{"compound": "BeRa2Sb2", "space_group": "Ibam", "method": "r2SCAN+rVV10", "unit cell volume [Å³]": 722.2, "number of atoms in the cell": 20}